DFT results

GGA-PBEsol predicts that hexagonal NiSb (external pressure of 10 GPa) (remark: doubtful) has a Fermi-surface average of v_F of 6.677 10⁵ m/s.

GGA-PBE predicts that D022 VAl3 [I4/mmm] (+1% biaxial strain in the (001) plane) has a Fermi-surface average of v_F of 2.130 10⁵ m/s.

GGA-PBE gives CsCl-type PdCu a Fermi-surface average of v_F of 3.795 10⁵ m/s, an arithmetic mean of the Voigt and Reuss shear moduli of 46.57 GPa, a Young's modulus E in the Hill approximation of 127.3 GPa, an elastic stiffness constant C11 of 179.4 GPa, an elastic stiffness constant C12 of 149.4 GPa and an elastic stiffness constant C44 of 94.74 GPa.

GGA-PBE gives hexagonal YC2 [P6/mmm] (using the YB2 cell parameters) (remark: doubtful) a Fermi-surface average of v_F of 6.575 10⁵ m/s.

PBE+D3(BJ) predicts that NaPb3 [Pm-3m] (remark: doubtful) has a Fermi-surface average of v_F of 6.073 10⁵ m/s.

GGA-PBEsol gives CaPb3 [Pm-3m] (on the lattice of LaPb3) (remark: doubtful) a Fermi-surface average of v_F of 5.288 10⁵ m/s.

DFT-LDA gives Ag3In [Pmm2] (remark: doubtful) a Fermi-surface average of v_F of 10.54 10⁵ m/s.

optB88-vdW gives cubic RhIn3 [Pm-3m] a Fermi-surface average of v_F of 4.779 10⁵ m/s.

GGA-PBE predicts that hexagonal AgGa [P-6m2] has a Fermi-surface average of v_F of 11.74 10⁵ m/s, an intraband plasma frequency ω_p (isotropic average) of 7.707 eV, an in-plane Drude plasma frequency of 7.660 eV, a Drude ħω_p (c-axis component) of 7.801 eV, a (ρλ)_avg over directions of 10.45 10⁻¹⁶ Ω m² and an in-plane ρ_0 × λ (⊥ c) of 10.50 10⁻¹⁶ Ω m².

GGA-PBEsol gives AuCu3-type YIn3 [Pm-3m] a Fermi-surface average of v_F of 6.421 10⁵ m/s, an arithmetic mean of the Voigt and Reuss shear moduli of 30.32 GPa, a Young's modulus E in the Hill approximation of 78.30 GPa, an elastic stiffness constant C11 of 99.91 GPa, an elastic stiffness constant C12 of 43.83 GPa and an elastic stiffness constant C44 of 31.94 GPa.

GGA-PBEsol gives tetragonal GaAu [P4/nmm] (remark: doubtful) a Fermi-surface average of v_F of 8.346 10⁵ m/s.

RPBE gives CsCl-type MgPd (ε_biax = -1% in the (001) plane) (remark: doubtful) a Fermi-surface average of v_F of 6.360 10⁵ m/s and a strain energy per atom of -0.878 meV per atom.

GGA-PBEsol gives L12 ScGa3 (remark: doubtful) a Fermi-surface average of v_F of 6.877 10⁵ m/s.

PW91 predicts that alpha-Mg (remark: doubtful) has a Fermi-surface average of v_F of 9.498 10⁵ m/s.

PBEsol+SOC predicts that BaGe [Cmcm] (remark: doubtful) has a Fermi-surface average of v_F of 3.175 10⁵ m/s.

GGA-PBE gives cubic ReO3 (-2.25% uniaxial deformation along [110]) a Fermi-surface average of v_F of 8.735 10⁵ m/s.

GGA-PBEsol predicts that hexagonal PtAl3 [P-6m2] has a Fermi-surface average of v_F of 7.173 10⁵ m/s, an arithmetic mean of the Voigt and Reuss shear moduli of 30.17 GPa, a Young's modulus E in the Hill approximation of 83.09 GPa, an elastic stiffness constant C11 of 138.4 GPa, an elastic stiffness constant C12 of 92.18 GPa and an elastic stiffness constant C13 of 90.15 GPa.

GGA-PBE predicts that CrB-type YSi (remark: doubtful) has a Fermi-surface average of v_F of 4.283 10⁵ m/s.

GGA-PBE predicts that hexagonal TiMoCu2 [P-6m2] (using the TiTaCu2 cell parameters) (remark: doubtful) has a Fermi-surface average of v_F of 2.428 10⁵ m/s.

revPBE gives Ag2Sn [R-3m] (remark: doubtful) a Fermi-surface average of v_F of 11.28 10⁵ m/s.

GGA-PBE predicts that tetragonal AgMo3 [P4/mmm] has a Fermi-surface average of v_F of 3.246 10⁵ m/s.

RPBE predicts that hexagonal ZrSi [P63/mmc] has a Fermi-surface average of v_F of 4.156 10⁵ m/s.

MS2 predicts that Pt2Mo-type VNi2 [Immm] (-1.5% biaxial strain in the (100) plane) has a Fermi-surface average of v_F of 3.346 10⁵ m/s.

r²SCAN predicts that L12 Ni3Ge [Pm-3m] (+2.4% uniaxial strain along [111]) has a Fermi-surface average of v_F of 1.677 10⁵ m/s, an intraband plasma frequency ω_p (isotropic average) of 1.887 eV, an in-plane Drude plasma frequency of 1.882 eV, a Drude ħω_p (c-axis component) of 1.897 eV, a (ρλ)_avg over directions of 23.95 10⁻¹⁶ Ω m² and an in-plane ρ_0 × λ (⊥ c) of 23.64 10⁻¹⁶ Ω m².

DFT-LDA gives tetragonal Ti2Cd [I4/mmm] (remark: doubtful) a Fermi-surface average of v_F of 2.581 10⁵ m/s.

WC gives hcp Ti (ε_biax = -3.6% in the (0001) plane) (remark: doubtful) a Fermi-surface average of v_F of 2.488 10⁵ m/s.

r²SCAN gives TiAl [I41/amd] a Fermi-surface average of v_F of 3.228 10⁵ m/s.

DFT-LDA gives L21 TiRu2Al (using the WRu2Al cell parameters) a Fermi-surface average of v_F of 3.390 10⁵ m/s.

GGA-PBE gives orthorhombic BaSi [Cmcm] (remark: doubtful) a Fermi-surface average of v_F of 2.807 10⁵ m/s.

r²SCAN predicts that NiAs-type NiTe (remark: doubtful) has a Fermi-surface average of v_F of 4.772 10⁵ m/s.

r²SCAN gives ZrTaCu2 [P-6m2] (remark: doubtful) a Fermi-surface average of v_F of 3.423 10⁵ m/s.

r2SCAN+SOC predicts that tetragonal Al3Ag [P4/mmm] (remark: doubtful) has a Fermi-surface average of v_F of 9.884 10⁵ m/s.